Computed values

Crystal  Space group  Case  Theory  Remark  Result  experiment
Ag3Al5  R3m  -  r2SCAN meta-GGA  -  density 5.80 g/cm³; energy above competing phases 15 meV/atom; cohesive energy 3.34 eV/atom; states at Fermi level 0.27 per eV per atom  -
NOF3  R3m  -  r2SCAN+rVV10  -  density 2.09 g/cm³; energy above competing phases 13 meV/atom; cohesive energy 2.62 eV/atom  -
Dy<sub>2</sub>VAsO<sub>8</sub>  I-4m2  1/1 superlattice  DFT (PBEsol)  -  density 6.057 g/cm³; mean distance to the nearest neighbour 1.809 Å; lattice constant a 7.109 Å; lattice constant c 6.280 Å; mean distance from V to its 4 nearest neighbours 1.712 Å; mean distance from As to its 4 nearest neighbours 1.709 Å  -
Ge<sub>2</sub>S  Cmcm  -  r2SCAN+D4  -  density 4.24 g/cm³; energy above competing phases 76 meV/atom  -
melt-quenched amorphous MgO–SiO<sub>2</sub>–TiO<sub>2</sub> (46 mol% MgO, 44 mol% SiO<sub>2</sub>, 10 mol% TiO<sub>2</sub>)  -  -  a learned potential  -  density 2.743 g/cm³; number density 79.211 atoms/nm³; mean coordination of the cations 4.512  -
Ag<sub>2</sub>TeO<sub>2</sub>  Pc  -  r2SCAN+rVV10  -  density 7.63 g/cm³; energy above competing phases 57 meV/atom; cohesive energy 3.52 eV/atom; states at Fermi level 0.12 per eV per atom  -
LaZnIn<sub>3</sub>  I4mm  -  r2SCAN meta-GGA  -  density 7.31 g/cm³  -
Pt<sub>3</sub>Zn<sub>5</sub>Sn<sub>2</sub>  I-43m  -  r2SCAN meta-GGA  -  density 10.55 g/cm³; energy above competing phases 104 meV/atom; cohesive energy 3.47 eV/atom; states at Fermi level 0.33 per eV per atom  -
Ba<sub>5</sub>Bi<sub>3</sub>O<sub>11</sub>  Amm2  -  r2SCAN meta-GGA  -  density 7.05 g/cm³  -
inverse spinel MgIn<sub>2</sub>S<sub>4</sub>  Imma  -  r2SCAN meta-GGA  -  density 4.07 g/cm³; energy above competing phases -7 meV/atom; cohesive energy 3.66 eV/atom  MgIn2S4 (spinel, Fd-3m): density 4.132 g/cm³ (X-ray density)
Ag2AlBTe4  I-4  -  DFT (PBEsol)  -  density 5.957 g/cm³; mean distance to the nearest neighbour 2.442 Å; lattice constant a 6.114 Å; lattice constant c 11.39 Å; mean distance from Te to its nearest neighbour 2.283 Å  -
Fe13Ge3  Pm-3m  -  OFR2  -  density 8.61 g/cm³; states at Fermi level 0.87 per eV per atom  -
VRh<sub>3</sub>  Pm-3m  (001) in-plane biaxial strain of -0.8%  r2SCAN meta-GGA  -  density 11.17 g/cm³; mean distance to the nearest neighbour 2.651 Å; shortest distance from V to its first shell of neighbours 2.651 Å; longest distance from V to its first shell of neighbours 2.671 Å; strain normal to the (001) plane 0.717 %  -
Bi3OSe3  P63/m  -  r2SCAN+rVV10  -  density 7.46 g/cm³  -
Th<sub>3</sub>GeO<sub>4</sub>  P4/mmm  -  DFT (PBEsol)  -  density 10.10 g/cm³; energy above competing phases 55 meV/atom; states at Fermi level 0.09 per eV per atom  -
melt-quenched amorphous SnO<sub>2</sub>–Ga<sub>2</sub>O<sub>3</sub>–GeO<sub>2</sub> (69.5 mol% SnO<sub>2</sub>, 19.8 mol% Ga<sub>2</sub>O<sub>3</sub>, 10.8 mol% GeO<sub>2</sub>)  -  -  r2SCAN+rVV10  a learned potential made the glass  density 6.004 g/cm³; Young's modulus 121.245 GPa; mean coordination of the cations 5.403; mean bond length 2.002 Å; formation energy -1.802 eV/atom  -
SrCuTeF  P4/nmm  -  r2SCAN meta-GGA  -  density 5.98 g/cm³  -
ZrPtAl  P6<sub>3</sub>/mmc  -  r2SCAN meta-GGA  -  density 10.06 g/cm³; mean distance to the nearest neighbour 2.715 Å; lattice constant a 4.506 Å; lattice constant c 5.883 Å; mean distance from the Zr site to its 14 nearest neighbours 2.982 Å  -
Na<sub>2</sub>CaTa<sub>2</sub>Nb<sub>2</sub>O<sub>8</sub>  Pbcm  -  r2SCAN meta-GGA  -  density 7.24 g/cm³; energy above competing phases 28 meV/atom; cohesive energy 6.36 eV/atom  -
Ag<sub>3</sub>Zn  I4/mmm  -  r2SCAN meta-GGA  -  density 9.805 g/cm³; mean distance to the nearest neighbour 2.853 Å; lattice constant a 4.047 Å; lattice constant c 8.044 Å; mean distance from the Ag site to its 12 nearest neighbours 2.856 Å  -
Ti<sub>2</sub>NiPt  P4mm  -  r2SCAN meta-GGA  -  density 9.823 g/cm³; mean distance to the nearest neighbour 2.549 Å; lattice constant a 3.209 Å; lattice constant c 5.738 Å; mean distance from the Pt site to its 9 nearest neighbours 2.689 Å  -
Ti<sub>2</sub>GeWN<sub>6</sub>  Pc  -  r2SCAN meta-GGA  -  density 5.85 g/cm³; cohesive energy 5.81 eV/atom; states at Fermi level 0.24 per eV per atom  -
amorphous Zr62Nb38  -  -  r2SCAN meta-GGA  a learned potential made the glass  density 7.135 g/cm³; mean coordination 12.524; mean bond length 3.134 Å; formation energy 0.157 eV/atom  -
TaBO<sub>4</sub>  I4<sub>1</sub>/amd  -  r2SCAN meta-GGA  -  density 8.00 g/cm³; energy above competing phases -64 meV/atom; cohesive energy 7.14 eV/atom  density 7.86 g/cm³ (behierite)